DFT results

## ScTaRh6 (space group Fm-3m)
r2SCAN results
electrons per atom (filled shells, Sc 3d): 1.8
band centre from the Fermi level (filled shells, Sc 3d): -2.57 eV
electrons per atom (filled shells, Ta 5d): 3.7
band centre from the Fermi level (filled shells, Ta 5d): -2.98 eV
electrons per atom (filled shells, Rh 4d): 8.2
band centre from the Fermi level (filled shells, Rh 4d): -2.70 eV

## CaYMgAl (space group P4mm)
r2SCAN results
electrons per atom (filled shells, Y 4d): 2.4
band centre from the Fermi level (filled shells, Y 4d): -1.45 eV
electrons per atom (filled shells, Al 3p): 2.7
band centre from the Fermi level (filled shells, Al 3p): -1.63 eV

## Cd2GeSiAs4 (space group I-4)
r2SCAN+rVV10 results
electrons per atom (filled shells, Cd 4d): 10
band centre from the valence band top (filled shells, Cd 4d): -8.58 eV
electrons per atom (filled shells, Ge 4s): 1.3
band centre from the valence band top (filled shells, Ge 4s): -9.57 eV
electrons per atom (filled shells, Ge 4p): 2.4
electrons per atom (filled shells, Si 3p): 2.4

## Cd3TeO6 (space group P21/c)
r2SCAN results
electrons per atom (filled shells, O 2p): 5.2
band centre from the valence band top (filled shells, O 2p): -2.29 eV

## PbIF (space group P4/nmm)
r2SCAN+rVV10 results
electrons per atom (filled shells, F 2p): 5.6
band centre from the valence band top (filled shells, F 2p): -4.38 eV

## BaMgAg2Zn2 (space group P-3m1)
r2SCAN results
electrons per atom (filled shells, Ba 5p): 6.0
band centre from the Fermi level (filled shells, Ba 5p): -14.05 eV
electrons per atom (filled shells, Ag 4d): 9.9
band centre from the Fermi level (filled shells, Ag 4d): -5.19 eV
electrons per atom (filled shells, Zn 3d): 10
band centre from the Fermi level (filled shells, Zn 3d): -7.47 eV

## Ba2SrBi2 (space group P-3m1)
r2SCAN+rVV10 results
electrons per atom (filled shells, Ba 5p): 6.0
band centre from the valence band top (filled shells, Ba 5p): -13.91 eV
electrons per atom (filled shells, Bi 6s): 1.8
band centre from the valence band top (filled shells, Bi 6s): -9.86 eV
electrons per atom (filled shells, Bi 6p): 4.9
band centre from the valence band top (filled shells, Bi 6p): -1.38 eV

## SrMg14CoO16 (space group Pmmm)
r2SCAN+U results
electrons per atom (filled shells, Co 3d): 7.2
band centre from the valence band top (filled shells, Co 3d): -2.49 eV
electrons per atom (filled shells, O 2p): 5.5
band centre from the valence band top (filled shells, O 2p): -3.05 eV

## InSnICl2 (space group P1)
r2SCAN+rVV10 results
electrons per atom (filled shells, I 5p): 5.2
band centre from the valence band top (filled shells, I 5p): -1.81 eV
electrons per atom (filled shells, Cl 3p): 5.4
band centre from the valence band top (filled shells, Cl 3p): -3.18 eV

## LaAu3In (space group Cmcm)
r2SCAN results
electrons per atom (filled shells, In 5s): 1.4
band centre from the Fermi level (filled shells, In 5s): -5.20 eV
electrons per atom (filled shells, In 5p): 2.0
band centre from the Fermi level (filled shells, In 5p): -3.62 eV

## LiRhCl4 (space group P2/m)
r2SCAN+rVV10 results
electrons per atom (filled shells, Rh 4d): 7.6
band centre from the valence band top (filled shells, Rh 4d): -2.29 eV
electrons per atom (filled shells, Cl 3p): 5.4
band centre from the valence band top (filled shells, Cl 3p): -2.89 eV

## Pd4GaSn (space group Pnma)
r2SCAN results
electrons per atom (filled shells, Pd 4d): 9.4
band centre from the Fermi level (filled shells, Pd 4d): -2.91 eV
electrons per atom (filled shells, Ga 4s): 1.2
band centre from the Fermi level (filled shells, Ga 4s): -7.03 eV
electrons per atom (filled shells, Ga 4p): 2.1
band centre from the Fermi level (filled shells, Ga 4p): -3.66 eV

## Y3Mg3CuAgAl (space group P-6)
r2SCAN results
electrons per atom (filled shells, Y 4d): 2.3
band centre from the Fermi level (filled shells, Y 4d): -1.48 eV
electrons per atom (filled shells, Cu 3d): 9.8
band centre from the Fermi level (filled shells, Cu 3d): -3.04 eV
electrons per atom (filled shells, Ag 4d): 9.7
band centre from the Fermi level (filled shells, Ag 4d): -5.29 eV

## La4PdSe3 (space group P2/c)
r2SCAN+rVV10 results
electrons per atom (filled shells, La 5d): 2.1
band centre from the Fermi level (filled shells, La 5d): -2.74 eV
electrons per atom (filled shells, La 4f): 0.2
band centre from the Fermi level (filled shells, La 4f): -2.63 eV
electrons per atom (filled shells, Pd 4d): 9.2
band centre from the Fermi level (filled shells, Pd 4d): -3.46 eV

## Rb2CaEuP2 (space group P-4m2)
r2SCAN+rVV10 results
electrons per atom (filled shells, Rb 4p): 6.0
band centre from the valence band top (filled shells, Rb 4p): -13.33 eV
electrons per atom (filled shells, Eu 5d): 1.7
electrons per atom (filled shells, Eu 4f): 6.9
band centre from the valence band top (filled shells, Eu 4f): -0.03 eV
electrons per atom (filled shells, P 3p): 4.5

## Sr2Pb (space group Pnma)
r2SCAN results
electrons per atom (filled shells, Pb 6s): 1.8
band centre from the valence band top (filled shells, Pb 6s): -7.97 eV
electrons per atom (filled shells, Pb 6p): 4.4
band centre from the valence band top (filled shells, Pb 6p): -1.06 eV

## CrSnF4 (space group C2/c)
r2SCAN+U results
electrons per atom (filled shells, F 2p): 5.6
band centre from the valence band top (filled shells, F 2p): -5.91 eV

## Sc6SbAs2Se3 (space group C2/m)
r2SCAN results
electrons per atom (filled shells, As 4s): 1.6
band centre from the Fermi level (filled shells, As 4s): -11.69 eV
electrons per atom (filled shells, As 4p): 4.1
band centre from the Fermi level (filled shells, As 4p): -3.53 eV
electrons per atom (filled shells, Se 4p): 4.8
band centre from the Fermi level (filled shells, Se 4p): -4.91 eV

## Fe4SnAs12 (space group Im-3)
r2SCAN results
electrons per atom (filled shells, Fe 3d): 6.9
band centre from the Fermi level (filled shells, Fe 3d): -1.92 eV
electrons per atom (filled shells, Sn 5s): 1.8
band centre from the Fermi level (filled shells, Sn 5s): -6.32 eV
electrons per atom (filled shells, Sn 5p): 1.8
electrons per atom (filled shells, As 4s): 1.7

## CaPt2Zn9 (space group I41/amd)
r2SCAN results
electrons per atom (filled shells, Pt 5d): 9.4
band centre from the Fermi level (filled shells, Pt 5d): -3.57 eV
electrons per atom (filled shells, Zn 3d): 10
band centre from the Fermi level (filled shells, Zn 3d): -7.57 eV

## Rb2CeAc2O6 (space group C2/m)
r2SCAN results
electrons per atom (filled shells, Ac 6d): 1.1
band centre from the valence band top (filled shells, Ac 6d): -1.50 eV
electrons per atom (filled shells, Ac 5f): 0.5
band centre from the valence band top (filled shells, Ac 5f): -0.95 eV
electrons per atom (filled shells, O 2p): 4.8
band centre from the valence band top (filled shells, O 2p): -1.04 eV

## CoRh4Zn2Sn (space group P4/mmm)
r2SCAN results
electrons per atom (filled shells, Sn 5s): 1.3
band centre from the Fermi level (filled shells, Sn 5s): -8.74 eV
electrons per atom (filled shells, Sn 5p): 2.8
band centre from the Fermi level (filled shells, Sn 5p): -4.52 eV

## Sc3Fe2Ge3 (space group Cmcm)
r2SCAN results
electrons per atom (filled shells, Ge 4p): 3.3
band centre from the Fermi level (filled shells, Ge 4p): -3.12 eV

## Hf2RhIrGe2 (space group Pmc21)
r2SCAN results
electrons per atom (filled shells, Hf 5d): 3.0
band centre from the Fermi level (filled shells, Hf 5d): -2.82 eV
electrons per atom (filled shells, Rh 4d): 8.3
band centre from the Fermi level (filled shells, Rh 4d): -3.15 eV
electrons per atom (filled shells, Ir 5d): 8.0
band centre from the Fermi level (filled shells, Ir 5d): -3.40 eV

## FeC3O3S (space group P-1)
r2SCAN+rVV10 results
electrons per atom (filled shells, S 3p): 4.1
band centre from the valence band top (filled shells, S 3p): -3.36 eV

## AcNpPO2 (space group Cmcm)
r2SCAN results
electrons per atom (filled shells, Ac 6d): 1.2
band centre from the Fermi level (filled shells, Ac 6d): -4.18 eV
electrons per atom (filled shells, Ac 5f): 0.4
band centre from the Fermi level (filled shells, Ac 5f): -3.92 eV
electrons per atom (filled shells, Np 6d): 2.1
band centre from the Fermi level (filled shells, Np 6d): -4.07 eV

## CsNa2SbCl6 (space group R3)
r2SCAN+rVV10 results
electrons per atom (filled shells, Cs 5p): 6.0
band centre from the valence band top (filled shells, Cs 5p): -6.63 eV
electrons per atom (filled shells, Sb 5s): 1.9
band centre from the valence band top (filled shells, Sb 5s): -6.90 eV
electrons per atom (filled shells, Sb 5p): 1.9
electrons per atom (filled shells, Cl 3p): 5.6

## Sr2MnZn3Ge4 (space group P-4m2)
r2SCAN results
electrons per atom (filled shells, Mn 3d): 5.5
band centre from the Fermi level (filled shells, Mn 3d): -3.57 eV
electrons per atom (filled shells, Zn 3d): 10
band centre from the Fermi level (filled shells, Zn 3d): -7.80 eV
electrons per atom (filled shells, Ge 4s): 1.7
band centre from the Fermi level (filled shells, Ge 4s): -8.63 eV

## TlAgNpS3 (space group Cmcm)
r2SCAN results
electrons per atom (filled shells, Np 5f): 4.0
band centre from the valence band top (filled shells, Np 5f): -0.85 eV
electrons per atom (filled shells, S 3p): 4.6
band centre from the valence band top (filled shells, S 3p): -2.39 eV

## Na3Ni(CO3)(PO4) (space group P21/m)
r2SCAN+U results
electrons per atom (filled shells, Ni 3d): 8.2
band centre from the valence band top (filled shells, Ni 3d): -2.24 eV
electrons per atom (filled shells, C 2p): 1.4
band centre from the valence band top (filled shells, C 2p): -6.16 eV
electrons per atom (filled shells, P 3p): 1.1
band centre from the valence band top (filled shells, P 3p): -5.01 eV

## YRh2In (space group P4/mmm)
r2SCAN results
electrons per atom (filled shells, In 5p): 2.0
band centre from the Fermi level (filled shells, In 5p): -3.49 eV

## CsRbRuO4 (space group P21/m)
r2SCAN results
electrons per atom (filled shells, Cs 5p): 5.9
band centre from the valence band top (filled shells, Cs 5p): -8.17 eV
electrons per atom (filled shells, Rb 4p): 6.0
band centre from the valence band top (filled shells, Rb 4p): -10.63 eV
electrons per atom (filled shells, Ru 4d): 5.5
band centre from the valence band top (filled shells, Ru 4d): -5.64 eV